NbAs (space group I4_1md) (sheared by +1.12% between the [001] and [110] axes) was studied in HISS, where its energy difference ΔE with respect to the unstrained lattice equals 0.424 meV atom⁻¹ and its stress in shear equals 0.806 GPa.
As2O3 (space group R3m) (-1% uniaxial strain along [1-100]) was studied in PET-OMat-S+D3(BJ) (machine-learned potential), where its energy difference ΔE with respect to the unstrained lattice equals 0.605 meV atom⁻¹ and its tension-positive uniaxial stress equals -1.079 GPa.
BaTa4C6 (space group P4/mmm) (uniaxially strained by +1% along [110]) was studied in CHGNet 0.3.0 (machine-learned potential), where its energy difference ΔE with respect to the unstrained lattice equals 0.814 meV atom⁻¹ and its tension-positive uniaxial stress equals 1.720 GPa.
Nb2TaV2Al (space group C2/m) (sheared by +3% between the [001] and [010] axes) was studied in PET-MAD-S 1.6 (machine-learned potential), where its energy difference ΔE with respect to the unstrained lattice equals 3.010 meV atom⁻¹ and its stress in shear equals 1.883 GPa.